Simulation summary

r2SCAN run on Ba5Si3 [P4/ncc] finished: net magnetic moment = 0.02 μB/atom